Simulation summary

* LiFeP (P4/nmm): DFT (r2SCAN) ⟨μ_spin(Fe)⟩ including induced moments 2.4 μB
* boron phosphide (110) grown on DyNiSb(110): r²SCAN+rVV10 with HSE06 band edges (remark: 4f levels left out) valence band offset (BP relative to DyNiSb) -0.28 eV, conduction band offset (BP relative to DyNiSb) 1.24 eV